DFT results

We ran r2SCAN meta-GGA on SrRh6SiAs3 [P-6m2] and found that its total e–ph coupling constant is 0.37, its share of the total EPC constant due to the three lowest-frequency phonon branches is 13 %, its critical temperature for superconductivity is 0.16 K, its anisotropic Tc is 0.20 K, its McMillan Tc is 0.18 K and its Tc^AD is 0.18 K.
We ran PBEsol + SOC on ThNiIn [P-62m] and found that its total e–ph coupling constant is 0.41, its share of the total EPC constant due to the three lowest-frequency phonon branches is 31 %, its critical temperature for superconductivity is 0.21 K, its anisotropic Tc is 0.30 K, its McMillan Tc is 0.25 K and its Tc^AD is 0.25 K.
We ran r2SCAN meta-GGA on Ti6O [P-31m] and found that its total e–ph coupling constant is 0.41, its share of the total EPC constant due to the three lowest-frequency phonon branches is 32 %, its critical temperature for superconductivity is 0.44 K, its anisotropic Tc is 0.51 K, its McMillan Tc is 0.51 K and its Tc^AD is 0.51 K.
We ran PBEsol + SOC on Mg2Tl [P-62m] and found that its total e–ph coupling constant is 0.53, its share of the total EPC constant due to the three lowest-frequency phonon branches is 35 %, its critical temperature for superconductivity is 0.70 K, its anisotropic Tc is 0.73 K, its McMillan Tc is 0.88 K and its Tc^AD is 0.91 K.